Simulation summary

Ti5Si4(100) grown on indium monoselenide (0001) [P-6m2] | r²SCAN+rVV10 | shortest interfacial contact distance 2.45 Å | interfacial dipole -1.27 eV
germanium(001) contacted by LaZn5 | r²SCAN | interface energy E_int 0.40 J/m2